Calculated properties

formula & space group & functional & result \\
\hline
Cu$_2$Ge$_3$O$_8$ & #12 & r²SCAN+U+rVV10 & density 5.68 g/cm³; energy above competing phases 64 meV/atom \\
YOsB$_2$ & #62 & r2SCAN & density 10.03 g/cm³; energy above competing phases -5 meV/atom; cohesive energy 6.78 eV/atom; states at Fermi level 0.36 per eV per atom \\